orthorhombic AlLiRb2As2 (space group Ibam), (010) surface
functional: HSE06, as a correction to r²SCAN+rVV10
surface HSE06 ionization potential: 1.87 eV
electron affinity χ of the lowest-energy surface calculated with HSE06: -0.26 eV